First-principles data

C<sub>18</sub>H<sub>16</sub>AuCl<sub>2</sub>N<sub>2</sub>P in P-1
functional: r²SCAN+rVV10
principal component of the electric field gradient at the phosphorus site: -5.25 ×10²¹ V/m²
η<sub>Q</sub>(P): 0.08

LiTl<sub>3</sub>F<sub>6</sub> in Fm-3m
functional: DFT (r2SCAN)
mean Li on-site force constant: 33 N/m
mean Tl on-site force constant: 119 N/m
mean F on-site force constant: 68 N/m

Ga3MoO6 in Ia-3
functional: DFT (r2SCAN)
net magnetic moment μ: 0.00 μB/atom

Ba<sub>2</sub>Ga<sub>2</sub>O<sub>5</sub> in Pbca
functional: hybrid DFT (HSE06)
theoretical energy band gap: 4.81 eV

In2TeO6 in P321
functional: DFT (r2SCAN)
ΔH<sub>f</sub>: -1.58 eV atom⁻¹

Ga<sub>3</sub>GeO<sub>6</sub> in Cm
functional: DFT (r2SCAN)
net magnetic moment μ: 0.00 μB/atom

PdAuO2 in C2/m
functional: r²SCAN+rVV10
net magnetic moment μ: 0.00 μB/atom

Janus SnSeS in P3m1, at 600 K
functional: r²SCAN+rVV10
frequency below which phonons contribute 50% of κ<sub>L</sub>: 47 cm^-1
frequency below which phonons contribute 90% of κ<sub>L</sub>: 107 cm^-1

CdO in P6<sub>3</sub>/m
functional: DFT (r2SCAN)
average electron effective mass: 0.17 mₑ
lab value: CdO (Fm-3m): electron mass = 0.3 m_e

Zr<sub>7</sub>Ir<sub>2</sub>Te<sub>2</sub> in Imm2
functional: DFT (r2SCAN)
theoretical energy band gap: 0.00 eV

Ga<sub>2</sub>Te<sub>3</sub> in I4<sub>1</sub>md
functional: DFT (r2SCAN)
remark: signs depend on the cell's orientation
SHG tensor component d<sub>33</sub>: 10.4 pm/V
SHG tensor component d<sub>31</sub>: -7.62 pm/V

wurtzite-stannite Cu<sub>2</sub>HgSiS<sub>4</sub>, H at an interstitial site (H<sub>i</sub>), optimal growth conditions for forming the defect
functional: r²SCAN with HSE06 band edges
formation energy ΔE<sub>f</sub> with the Fermi level at the center of the bandgap: 1.56 eV

Ba2ScInS5 in Cmc21
functional: r²SCAN+rVV10
absolute value of the nuclear quadrupole coupling constant of indium: 207 MHz
maximum indium nuclear quadrupole resonance (NQR) frequency: 32.9 MHz

Li<sub>2</sub>InVF<sub>6</sub> in P1
functional: r²SCAN+U
F 2p electron count per atom (filled states): 5.7
occupied F 2p band center relative to the valence band maximum: -4.82 eV

Sr2IrNbO6 in C2/m, monoclinic
functional: r²SCAN shifted to the HSE06 gap
refractive index n<sub>b</sub> at 589 nm: 2.53
589 nm index of refraction with vibration direction approximately normal to (100): 2.53
n (λ = 589 nm, E at 3° to c): 2.55

SrLaAgSe<sub>2</sub>S in Cmcm, La vacancy defect (Vac<sub>La</sub>)
functional: r²SCAN+rVV10 with HSE06 band edges
remark: further charges may be stable
charge-state transition level (+1/0) referenced to the VBM: 0.76 eV
charge-state transition level (+1/0) under the CBM: 1.55 eV
charge-state transition level (-2/-3) referenced to the VBM: 1.09 eV
charge-state transition level (-2/-3) under the CBM: 1.22 eV